DFT (r2SCAN) gives glassy TiO2/B2O3-doped SiO2 (17.9 mol% TiO2 and 5.3 mol% B2O3) (remark: a learned potential made the glass) a DC dielectric constant of 5.086.
r2SCAN+rVV10 gives Hf(SeO3)2 (space group R3, No. 146) a distance to the convex hull of 45 meV/atom, a cohesive energy (E_coh) of 5.04 eV/atom, a mass per unit volume of 5.25 g/cc and a formation energy per atom including spin-orbit coupling of -1.796 eV/atom.